When tetragonal CaCoN in P4/mmm is calculated with DFT-r2SCAN, the energy above the hull (EAH) is 23 meV per atom, the atomisation energy per atom is 4.55 eV per atom and the mass per unit volume is 4.16 g/cc.
When C10H10Cl2HgN6O2 in P-1 is calculated with r2SCAN+rVV10, the energy above the hull (EAH) is 217 meV per atom, the atomisation energy per atom is 4.70 eV per atom, the mass per unit volume is 2.59 g/cc and the energy of formation including the spin-orbit interaction is -0.242 eV per atom.
We ran r2SCAN+rVV10 on LaAg3Cl6 in R-3 and found that its energy above the hull (EAH) is 80 meV per atom, its atomisation energy per atom is 3.63 eV per atom and its mass per unit volume is 4.30 g/cc.
We ran r2SCAN+rVV10 on triclinic CdGaAlSe$_{3}$S in P1 and found that its energy above the hull (EAH) is 18 meV per atom, its atomisation energy per atom is 3.63 eV per atom and its mass per unit volume is 4.58 g/cc.
When monoclinic NaNd$_{2}$OsO$_{6}$ in P2$_{1}$/c is calculated with DFT-r2SCAN (remark: 4f levels left out), the energy above the hull (EAH) is 0.0 meV per atom, the mass per unit volume is 7.62 g/cc, the net moment of the non-4f electrons is 0.00 μB per formula unit and the energy of formation including the spin-orbit interaction is -2.594 eV per atom.
We ran r2SCAN+rVV10 on triclinic NbBr$_{3}$F$_{6}$ in P-1 and found that its energy above the hull (EAH) is 9 meV per atom, its atomisation energy per atom is 3.80 eV per atom and its mass per unit volume is 3.68 g/cc.
When AgBi2VO6 in R3 is calculated with DFT-r2SCAN, the energy above the hull (EAH) is 89 meV per atom, the atomisation energy per atom is 4.45 eV per atom, the mass per unit volume is 8.00 g/cc and the energy of formation including the spin-orbit interaction is -1.438 eV per atom.
We ran r2SCAN+U on rhombohedral Fe$_{2}$(SO$_{4}$)$_{3}$ in R-3 and found that its energy above the hull (EAH) is 0.0 meV per atom and its mass per unit volume is 3.02 g/cc. As measured, it has a density of 3.1 g/cm³ (rhombohedral, 298 K).
We ran r2SCAN+U+rVV10 on cubic Cs$_{2}$GaVCl$_{6}$ in Fm-3m and found that its energy above the hull (EAH) is 126 meV per atom and its mass per unit volume is 3.50 g/cc.
When CsErSe2 in R-3m is calculated with r2SCAN+rVV10 (remark: 4f levels left out), the energy above the hull (EAH) is 0.0 meV per atom and the mass per unit volume is 6.10 g/cc.
We ran r2SCAN+rVV10 on CsNaZnBr4 in P21/m and found that its energy above the hull (EAH) is 15 meV per atom, its atomisation energy per atom is 2.92 eV per atom and its mass per unit volume is 3.96 g/cc.
When Sr3TeSe2 in P-3m1 is calculated with r2SCAN+rVV10, the energy above the hull (EAH) is 15 meV per atom, the atomisation energy per atom is 4.55 eV per atom, the mass per unit volume is 4.67 g/cc and the energy of formation including the spin-orbit interaction is -2.254 eV per atom.
When monoclinic Tl$_{2}$CoNp$_{3}$O$_{12}$ in C2/m is calculated with DFT-r2SCAN, the energy above the hull (EAH) is 82 meV per atom, the atomisation energy per atom is 5.40 eV per atom, the mass per unit volume is 7.72 g/cc and the energy of formation including the spin-orbit interaction is -2.317 eV per atom.
We ran DFT-r2SCAN on cubic KClO4 in F-43m and found that its energy above the hull (EAH) is 86 meV per atom, its atomisation energy per atom is 2.93 eV per atom and its mass per unit volume is 2.22 g/cc. When KClO4 (F-43m) is measured, the density is 2.177 g/cm³ (cubic, 613 K, X-ray density, X-ray powder diffraction).
When Rb6CrF12 in P-1 is calculated with DFT-r2SCAN, the energy above the hull (EAH) is 42 meV per atom, the atomisation energy per atom is 3.62 eV per atom and the mass per unit volume is 3.38 g/cc.
We ran r2SCAN+rVV10 on monoclinic FrBaSbS$_{4}$ in P2$_{1}$/m and found that its energy above the hull (EAH) is 0.0 meV per atom, its mass per unit volume is 4.34 g/cc and its energy of formation including the spin-orbit interaction is -1.253 eV per atom.
We ran r2SCAN+U on triclinic Rb$_{7}$GdFe$_{6}$O$_{2}$(PO$_{4}$)$_{8}$ in P-1 and found that its energy above the hull (EAH) is 0.0 meV per atom and its mass per unit volume is 3.77 g/cc.
When PbTcO4Cl in C2/m is calculated with r2SCAN+rVV10, the energy above the hull (EAH) is 49 meV per atom, the atomisation energy per atom is 4.70 eV per atom, the mass per unit volume is 4.74 g/cc and the energy of formation including the spin-orbit interaction is -1.442 eV per atom.
We ran r2SCAN+rVV10 on triclinic C$_{13}$H$_{14}$N$_{6}$O$_{6}$ in P-1 and found that its energy above the hull (EAH) is 183 meV per atom, its atomisation energy per atom is 4.96 eV per atom and its mass per unit volume is 1.68 g/cc.
When rhombohedral YZnPS in R-3m is calculated with r2SCAN+rVV10, the energy above the hull (EAH) is 80 meV per atom, the atomisation energy per atom is 4.53 eV per atom and the mass per unit volume is 4.15 g/cc.
When tetragonal CaPdF$_{4}$ in I4/mcm is calculated with DFT-r2SCAN, the energy above the hull (EAH) is 8 meV per atom, the atomisation energy per atom is 4.44 eV per atom and the mass per unit volume is 4.59 g/cc. In experiments on it, the density is 4.59 g/cm³ (KBrF4 type, pycnometry).
We ran DFT-r2SCAN on monoclinic LiNd$_{2}$IrO$_{6}$ in P2$_{1}$/c (remark: 4f levels left out) and found that its energy above the hull (EAH) is 0.0 meV per atom, its mass per unit volume is 8.05 g/cc, its net moment of the non-4f electrons is 0.00 μB per formula unit and its energy of formation including the spin-orbit interaction is -2.536 eV per atom.
When orthorhombic KTlBr$_{4}$ in Pnna is calculated with r2SCAN+rVV10, the energy above the hull (EAH) is 0.0 meV per atom, the atomisation energy per atom is 2.61 eV per atom, the mass per unit volume is 4.46 g/cc and the energy of formation including the spin-orbit interaction is -1.065 eV per atom.
When monoclinic Tl$_{6}$SeI$_{2}$Br$_{2}$ in C2/m is calculated with r2SCAN+rVV10, the energy above the hull (EAH) is 53 meV per atom, the atomisation energy per atom is 2.75 eV per atom, the mass per unit volume is 7.37 g/cc and the energy of formation including the spin-orbit interaction is -0.607 eV per atom.